First-principles data

According to r²SCAN+rVV10 shifted to the HSE06 gap, ordered SBr0.5Cl0.5 (space group P1) has a long-wavelength refractive index of 2.10, an ε_∞ of 4.43, a refractive index at 589 nm of 2.25, a Δn (long-wavelength limit) of 0.440, a birefringence at a wavelength of 589 nm of 0.563 and an Abbe no. of 8.6.